DFT results

crystal & space group & case & functional & remark & result \\
\hline
In (101) (I4/mmm) on a CoAl (100) (Pm-3m) substrate, lattice match 3 & - & - & r2SCAN+rVV10 & - & work of separation 3.93 J m⁻²; d_min (film–substrate) 2.52 angstrom; Φ(film) − Φ(substrate) -0.293 eV \\
RuAlSr4O8 & Cmmm & - & r²SCAN & without LO-TO splitting & highest phonon wavenumber at q = 0 (without LO–TO splitting) 795 cm^-1 \\
Cu2AgScF8 & I-4 & +2.4% biaxial strain in the (001) plane & PBEsol & - & highest spin moment of any atom 0.668 μ_B; strain energy per atom 7.161 meV/atom; mean biaxial stress (tension positive) 3.921 GPa \\
Zn2HfCa & P4/mmm & - & r²SCAN & - & interband ε2 averaged over 800–2500 nm 23 \\
lanthanum dititanate (La2Ti2O7) & C2/m & p-type carriers & HSE06 with spin–orbit coupling & - & Seebeck coefficient S at T = 900 K and doping concentration 1e+18 cm⁻³ 840 μV K⁻¹; Seebeck coefficient S at T = 900 K and doping concentration 1e+19 cm⁻³ 642 μV K⁻¹; Seebeck coefficient S at T = 900 K and doping concentration 1e+20 cm⁻³ 444 μV K⁻¹; Seebeck coefficient S at T = 900 K and doping concentration 1e+21 cm⁻³ 250 μV K⁻¹ \\
MgSr2Sb2 & Cmc21 & substitutional Ni impurity at the Mg site, in the growth that favours it most & r2SCAN+rVV10 with HSE06 band edges & - & defect formation energy ΔHD,q (q = +3, EF = EV) 1.71 eV; defect formation energy ΔHD,q (q = +2, EF = EV) 1.40 eV; defect formation energy ΔHD,q (q = +1, EF = EV) 1.14 eV; defect formation energy ΔHD,q (q = 0, EF = EV) 1.13 eV; defect formation energy ΔHD,q (q = -1, EF = EV) 1.86 eV; defect formation energy ΔHD,q (q = -2, EF = EV) 3.36 eV \\
Cu3Sn (100) (Pmmn)/SiO2 (101) (P41212) contact & - & - & r2SCAN+rVV10 with HSE06 band edges & this method failed a lab check: a barrier's change between two metals on one substrate & n-SBH 3.15 eV; p-SBH 4.41 eV \\
ZnSrAsF & P4/nmm & substitutional O impurity at the F site, in the growth that favours it most & r2SCAN with HSE06 band edges & - & defect formation energy ΔHD,q (q = -1, EF = EV) 0.56 eV \\
AgCu2PSe4 & I-42m & interstitial Cu & HSE06 & - & charge-state transition level (+1/0) referenced to the VBM 1.24 eV; charge-state transition level (+1/0) under the CBM 0.01 eV \\
CuRhCa2N & P4/mmm & - & LDA & - & average volume per atom 17.4 Å^3/atom \\
Cu3Ti4 & I4/mmm & - & MACE-MPA-0 (machine-learned potential) & - & bulk elastic modulus 135 GPa \\
CoCuAs & P4/nmm & - & r²SCAN & - & interband imaginary permittivity ε″ at 0.5 eV 28; interband imaginary permittivity ε″ at 0.75 eV 27; interband imaginary permittivity ε″ at 1 eV 26; interband imaginary permittivity ε″ at 1.25 eV 25; interband imaginary permittivity ε″ at 1.5 eV 22; interband imaginary permittivity ε″ at 2 eV 14 \\
Ba5B3O9Br & Pnma & - & an estimate of Ce³⁺'s light (r2SCAN+U ΔSCF and a learned potential's force constants, scaled to measurement) & - & estimated photon energy of 5d → 4f emission from trivalent cerium 3.43 eV \\
AlPd2Ba & R-3m & - & r²SCAN & - & spectral extent of optical hyperbolicity 0.00 eV; interband ε2 averaged over 800–2500 nm 28 \\
Y3As2S & Immm & - & r²SCAN & - & As-site Vzz -0.67 ×10²¹ V/m²; As-site field-gradient asymmetry parameter 0.50; abs(CQ) for As 5.06 MHz; highest As NQR frequency 2.63 MHz; S-site Vzz 0.71 ×10²¹ V/m²; S-site field-gradient asymmetry parameter 0.19 \\
Ca3Y5 & P4/mmm & - & r²SCAN & - & Bader partial charge averaged over Ca sites 0.50 e \\